| crystal | symmetry | system | functional | result |
|---|---|---|---|---|
| LiScF4 | P2/c | - | r2SCAN | ρ 3.16 g/cm3; cohesive energy E$_{c}$ 5.40 eV/atom |
| monoclinic ordered InP$_{0.25}$As$_{0.75}$ | No. 7 | - | PBE0 | theoretical smallest direct gap 1.335 eV |
| trigonal SrRuSbO$_{6}$ | No. 162 | - | r2SCAN | magnetization M 0.00 μ_B/atom |
| cubic carbon (C) | No. 227 | -0.8% axial strain in the [001] direction | PBE | minimum optical phonon frequency ω$_{min}$ at the Γ point (imaginary modes negative) 1307 cm^-1 |